DFT results

| compound | space group | theory | result |
|---|---|---|---|
| IrZnGa | Pnma, No. 62 | DFT (r2SCAN) | conventional cell volume (Z = 4) 169.6 Å³ |
| CaInSi | P3m1, No. 156 | DFT (r2SCAN) | conventional cell volume 75.42 Å³; number of atoms in the cell 3 |
| AgBSe2 | I-42d, No. 122 | DFT (LDA) | conventional cell volume 297.8 Å³; number of formula units Z 4; volume per atom 18.61 Å³ |
| MgBeZn2Se4 | Ama2, No. 40 | DFT (r2SCAN) | conventional cell volume 705.4 Å³; number of formula units Z 4; volume per atom 22.04 Å³ |
| Cd2HfSiN4 | Pc, No. 7 | DFT (PBE) | conventional cell volume (Z = 2) 224.0 Å³ |
| Mn4NiGa5 | P4/mmm, No. 123 | DFT (r2SCAN) | conventional cell volume (Z = 1) 132.5 Å³; volume per atom 13.25 Å³ |
| Ti3NbC2N2 | R-3m, No. 166 | DFT (r2SCAN) | conventional cell volume (hexagonal axes) 242.6 Å³; number of formula units Z 3 |
| FeNi2 | I4/mmm, No. 139 | DFT (PBEsol) | conventional cell volume (6 atoms) 63.78 Å³; volume per atom 10.63 Å³ |
| Sr3Au2Al9 | Immm, No. 71 | DFT (r2SCAN) | conventional cell volume 599.8 Å³; number of atoms in the cell 28; volume per atom 21.42 Å³ |
| Hf2TiN4 | I-42d | DFT (r2SCAN) | conventional cell volume 292.6 Å³; number of atoms in the cell 28; volume per atom 10.45 Å³ |
| NaCdGaTe3 | Cm, No. 8 | DFT (PBEsol) | conventional cell volume 411.4 Å³; number of formula units Z 2 |
| ZrNiSn half-Heusler | - | CHGNet 0.3.0 (machine-learned potential) | conventional cell volume 233.5 Å³; number of formula units Z 4 |
| CdSnAsBi | I212121, No. 24 | hybrid DFT (HSE06) | conventional cell volume (16 atoms) 525.6 Å³ |
| cubic CaVO3 | Pm-3m, No. 221 | SevenNet-l3i5 (machine-learned potential) | conventional cell volume (5 atoms) 56.87 Å³; volume per atom 11.37 Å³ |
| TiMo2Se6 | P3m1, No. 156 | DFT (LDA) | conventional cell volume 177.6 Å³; number of formula units Z 1 |
| YHf2H6 | I4/mmm, No. 139 | DFT (r2SCAN) | conventional cell volume (18 atoms) 171.2 Å³ |
| full-Heusler Ru2MnGe | - | hybrid DFT (HSE06) | conventional cell volume 213.4 Å³; number of formula units Z 4 |
| La4Sn3PbO4 | I4mm, No. 107 | TM | conventional cell volume 553.7 Å³; number of atoms in the cell 24; volume per atom 23.07 Å³ |
| SnGe2C | R3m, No. 160 | vdW-DF-cx | conventional cell volume (hexagonal axes) 236.8 Å³; number of formula units Z 3 |
| IrNiSi4 | R-3m, No. 166 | hybrid DFT (HSE06) | conventional cell volume (hexagonal axes, 18 atoms) 253.6 Å³ |
| Ti2CoAl3 | R-3m, No. 166 | DFT (PBEsol) | conventional cell volume (hexagonal axes) 259.9 Å³; number of formula units Z 3; volume per atom 14.44 Å³ |
| Ga2AlBP4 | R3m, No. 160 | DFT (LDA) | conventional cell volume (hexagonal axes) 427.8 Å³; number of atoms in the cell 24 |
| TiN | - | DFT (PBE) | conventional cell volume 76.61 Å³; number of atoms in the cell 8 |
| Hf3PtCu2Zn3 | P-62m, No. 189 | DFT (PBEsol) | conventional cell volume (9 atoms) 143.2 Å³ |